r²SCAN+rVV10 run on Ti2O3(TeO3) (P21/c) finished: unit-cell volume (36 atoms) = 433.4 Å³, volume per atom = 12.04 Å³
PET-OMat-S (machine-learned potential) run on In4As3Sb (Cm) finished: cell volume V = 502.0 Å³, number of formula units Z = 2
r²SCAN+D3(BJ) run on CdHg2Zn2O5 (R3m) finished: conventional cell volume (hexagonal axes) = 434.6 Å³, number of atoms in the cell = 30
PET-OMAD-S (machine-learned potential) run on LaPdSi (I41md) finished: unit cell volume = 259.0 Å³, number of formula units Z = 4
r²SCAN run on W4NbC5 (Amm2) finished: unit cell volume (20 atoms) = 212.5 Å³
optB88-vdW run on lanthanum tetraboride (P4/mbm) finished: unit cell volume (20 atoms) = 224.2 Å³
PBE run on ScGaN2 (P3m1) finished: unit cell volume = 52.90 Å³, number of atoms in the cell = 4
MACE-MPA-0+D3(BJ) (machine-learned potential) run on Be2Si2As3P (C2) finished: volume of the unit cell (16 atoms) = 287.7 Å³, volume per atom = 17.98 Å³
r²SCAN+rVV10 run on K2CdZnP2 (Pmm2) finished: conventional cell volume = 154.4 Å³, number of formula units Z = 1
r²SCAN+U run on NiSiO4 (Cm) finished: unit cell volume = 1778 Å³, number of atoms in the cell = 144
PBEsol run on HgGeSe2 (Pmn21) finished: unit cell volume = 187.1 Å³, number of atoms in the cell = 8
PBEsol run on Sr2Au2CoO2S2 (I4/mmm) finished: unit-cell volume = 290.2 Å³, number of formula units Z = 2, volume per atom = 16.12 Å³